Crystal; Space group; System; Theory; Remark; Result
Co1 F1 O1; P4_12_12, No. 92; -; HSEsol; not the ground state; largest spin moment on one atom 1.805 μB
Eu2 H3 I1; P-3m1, No. 164; -; PBEsol+SOC; -; "largest spin moment on one atom 6.585 μB; largest orbital moment on one atom, in size 0.116 μB"
Mg1 Ni2 O3; Cmmm, No. 65; -; HSE06; doubtful: the run may have ended in a false, metastable or unconverged electronic or spin state; largest spin moment on one atom 0.002 μB
C10H12Br2CuN4O2; P-1; at 1 GPa; LDA; -; largest spin moment on one atom 0.443 μB